DFT results

formula; symmetry; functional; result
TaFeIrNi; Pmmm, #47; LDA; conventional cell volume (Z = 1) 50.51 Å³
TlCdZrF7; Cmcm, #63; r²SCAN0; conventional cell volume (Z = 4) 638.0 Å³
Hf5O9F2; P21, #4; r2SCAN; unit cell volume (32 atoms) 373.8 Å³
Na2PdH3; Fmm2; HSE06; unit cell volume (48 atoms) 714.2 Å³
Li2FeO2; C2/m, #12; r²SCAN+U; "cell volume 89.50 Å³; number of formula units Z 2; volume per atom 8.950 Å³"
Heusler Pd2TiSn; Fm-3m, #225; r²SCAN+rVV10; "volume of the unit cell 261.4 Å³; number of formula units Z 4"
PdPtAs; P-62m, #189; PBE; unit cell volume (9 atoms) 148.0 Å³
r-BN; R3m; LDA; cell volume V (hexagonal axes, 6 atoms) 50.64 Å³